We ran DFT-PBE on the Vac_P^{0} defect in a sheet of H2P2ZrO6 (33-atom cell) (remark: doubtful) and found that its electron affinity is 5.20 eV. We ran r²SCAN+rVV10 on AgFeCrF7 [Cc, No. 9] and found that its largest atomic moment is 3.94 μB, its magnetisation is 0.00 T and its lead of parallel spins over the best other order is -67 meV per magnetic atom.